Compound, Symmetry, Theory, Remark, Result
Y2HgS4, Fd-3m, r²SCAN+rVV10 shifted to the HSE06 gap, -, long-wavelength index of refraction 2.51; optical permittivity ε_opt 6.31; refractive index at a wavelength of 589 nm 2.64; direct absorption onset at α = 1 μm⁻¹ 1.28 eV; calculated E_onset − Eg 0.04 eV; direct absorption onset at α = 10 μm⁻¹ 3.20 eV
PtRhW, #107, r²SCAN, -, electronic density of states N(EF) with SO coupling 0.71 per eV per atom; cohesion energy calculated with SO coupling 6.23 eV/atom
BaFSe2Y, #123, r²SCAN+rVV10 shifted to the HSE06 gap, -, calculated E_onset − Eg 0.41 eV; direct absorption onset at α = 10 μm⁻¹ 3.45 eV; absorption coefficient at 589 nm from direct transitions 0.00 per μm; limiting efficiency of a 0.5-micrometre-thick solar cell based on the direct absorption spectrum 6.2 %
Bi2FeO12Ta3, #7, r²SCANh, -, largest atomic magnetic moment 3.96 Bohr magnetons; magnetic polarization J 0.00 T; min(E_non-FM) − EFM -7 meV per magnetic atom
Cl6MnRbSe, #1, r²SCAN+U+rVV10, -, absolute difference between majority- and minority-spin VBM energies 0.10 eV; absolute difference between majority- and minority-spin CBM energies 1.77 eV
AsAuSe, #14, r²SCAN+rVV10, -, G 18.2 GPa; elastic modulus 47.5 GPa; Poisson's ratio σ 0.30; density 8.30 g/cm³; B 31.3 GPa; AU 10
Li3O8PdSc3, #166, r²SCAN, -, CBM effective mass 0.98 m_0
Mg3O8SnZn3, #12, r²SCAN, doubtful, hole effective mass (harmonic mean over directions) 0.837 m_0